Calculated properties

With r2SCAN, we obtain for Nb4VGa3 (space group I4/mcm) a PDOS(E_F) of niobium 4d orbitals per eV per atom of Nb of 0.75, a PDOS(E_F) of vanadium 3d orbitals per eV per atom of V of 0.80, a PDOS(E_F) of gallium 4s orbitals per eV per atom of Ga of 0.012 and a PDOS(E_F) of gallium 4p orbitals per eV per atom of Ga of 0.12.

With r²SCAN+rVV10, we obtain for Y8C3O (space group R-3m) a PDOS(E_F) of yttrium 4d orbitals per eV per atom of Y of 0.73, a PDOS(E_F) of carbon 2p orbitals per eV per atom of C of 0.077 and a PDOS(E_F) of oxygen 2p orbitals per eV per atom of O of 0.013.

With r2SCAN, we obtain for Au4In2AlSn3 (space group P3m1) a PDOS(E_F) of gold 5d orbitals per eV per atom of Au of 0.086, a PDOS(E_F) of indium 5s orbitals per eV per atom of In of 0.11, a PDOS(E_F) of indium 5p orbitals per eV per atom of In of 0.26, a PDOS(E_F) of aluminum 3p orbitals per eV per atom of Al of 0.27, a PDOS(E_F) of tin 5s orbitals per eV per atom of Sn of 0.094 and a PDOS(E_F) of tin 5p orbitals per eV per atom of Sn of 0.35.

With r2SCAN, we obtain for CrZn8 (space group I4/mmm) a PDOS(E_F) of chromium 3d orbitals per eV per atom of Cr of 0.43 and a PDOS(E_F) of zinc 3d orbitals per eV per atom of Zn of 0.006.

Calculations on ScMg3Pd3 (space group R3m) with r2SCAN yield a PDOS(E_F) of scandium 3d orbitals per eV per atom of Sc of 0.64 and a PDOS(E_F) of palladium 4d orbitals per eV per atom of Pd of 0.11.

Calculations on La2MnIr3Sb4 (space group P-4m2) with r2SCAN yield a PDOS(E_F) of lanthanum 5d orbitals per eV per atom of La of 0.46, a PDOS(E_F) of lanthanum 4f orbitals per eV per atom of La of 0.098, a PDOS(E_F) of manganese 3d orbitals per eV per atom of Mn of 0.48, a PDOS(E_F) of iridium 5d orbitals per eV per atom of Ir of 0.40, a PDOS(E_F) of antimony 5s orbitals per eV per atom of Sb of 0.035 and a PDOS(E_F) of antimony 5p orbitals per eV per atom of Sb of 0.22.

Calculations on La2VPt3Si4 (space group P-4m2) with r2SCAN yield a PDOS(E_F) of lanthanum 5d orbitals per eV per atom of La of 0.29, a PDOS(E_F) of lanthanum 4f orbitals per eV per atom of La of 0.037, a PDOS(E_F) of vanadium 3d orbitals per eV per atom of V of 0.49, a PDOS(E_F) of platinum 5d orbitals per eV per atom of Pt of 0.089 and a PDOS(E_F) of silicon 3p orbitals per eV per atom of Si of 0.15.

Calculations on Cr2TiSe6 (space group C2/m) with r²SCAN+rVV10 yield a PDOS(E_F) of chromium 3d orbitals per eV per atom of Cr of 0.51, a PDOS(E_F) of titanium 3d orbitals per eV per atom of Ti of 0.23 and a PDOS(E_F) of selenium 4p orbitals per eV per atom of Se of 0.42.

With r²SCAN+U, we obtain for Ba3YFe2O8 (space group P-3m1) a PDOS(E_F) of barium 5d orbitals per eV per atom of Ba of 0.058, a PDOS(E_F) of yttrium 4d orbitals per eV per atom of Y of 0.035, a PDOS(E_F) of iron 3d orbitals per eV per atom of Fe of 0.92 and a PDOS(E_F) of oxygen 2p orbitals per eV per atom of O of 0.92.

Calculations on Mg3Pt12Ge (space group P4/mmm) with r2SCAN yield a PDOS(E_F) of platinum 5d orbitals per eV per atom of Pt of 0.88, a PDOS(E_F) of germanium 4s orbitals per eV per atom of Ge of 0.076 and a PDOS(E_F) of germanium 4p orbitals per eV per atom of Ge of 0.17.

With r2SCAN, we obtain for Ta2VSi6 (space group C222) a PDOS(E_F) of tantalum 5d orbitals per eV per atom of Ta of 0.68, a PDOS(E_F) of vanadium 3d orbitals per eV per atom of V of 1.21 and a PDOS(E_F) of silicon 3p orbitals per eV per atom of Si of 0.11.

With r2SCAN, we obtain for ScNiRuZn (space group Pmmm) a PDOS(E_F) of scandium 3d orbitals per eV per atom of Sc of 0.26, a PDOS(E_F) of nickel 3d orbitals per eV per atom of Ni of 0.32, a PDOS(E_F) of ruthenium 4d orbitals per eV per atom of Ru of 0.69 and a PDOS(E_F) of zinc 3d orbitals per eV per atom of Zn of 0.019.